Simulation summary

We ran DFT (r2SCAN) on rhombohedral cobalt sulfoantimonide [R3m] (remark: the magnetic order is undecided) and found that its maximum on-site magnetic moment is 0.27 μ_B, its J_s is 0.00 T, its absolute value of the spin polarization at E_F is 0.0 % and its min(E_non-FM) − E_FM is -2.3 meV per magnetic atom.

When monoclinic Al2Cl5F2In [C2/m] is calculated with r2SCAN+rVV10, the formation energy per atom is -2.20 eV atom⁻¹.

We ran DFT-PBEsol on rhombohedral Li3Pd2 [R-3m] and found that its intrinsic (phonon-limited) resistivity along the easy transport direction at 300 K is 2.58 μΩ-cm, its maximum-to-minimum directional resistivity ratio is 6.68, its ρ_ph(77 K) from Ziman's resistivity formula is 0.46 μΩ-cm, its phonon-limited (1/ρ)(dρ/dT) at T = 300 K is 0.393 % per K, its Drude scattering time τ at 300 K is 38.8 fs and its Drude plasma frequency ω_p from PBEsol is 5.91 eV.

When tetragonal CaNi2Si2 [I4/mmm] is calculated with DFT-PBEsol (remark: without LO-TO splitting), the top zone-centre optical mode is 361 cm⁻¹.

When rhombohedral KO2Y [R-3m] is calculated with DFT-PBEsol, the mean atomic volume is 15.7 Å³ per atom.

We ran MACE-MPA-0 (machine-learned potential) on trigonal Al3CoCu [P3m1] and found that its modulus of rigidity (Hill average) is 80.12 GPa, its E_Hill is 200.7 GPa, its elastic stiffness coefficient c11 is 230.8 GPa, its elastic stiffness coefficient c12 is 82.48 GPa, its elastic stiffness coefficient c13 is 75.07 GPa and its elastic stiffness coefficient c33 is 295.0 GPa.

We ran DFT (r2SCAN) on cubic LiSnTl [F-43m] and found that its mass per unit volume is 6.80 g cm⁻³, its energy relative to competing phases is 84 meV atom⁻¹, its E_coh is 2.44 eV atom⁻¹ and its DOS at the Fermi level is 0.11 per eV per atom.

We ran DFT (r2SCAN) on orthorhombic BaGeN2 [Cmce] and found that its total magnetic moment per atom is 0.00 μB per atom.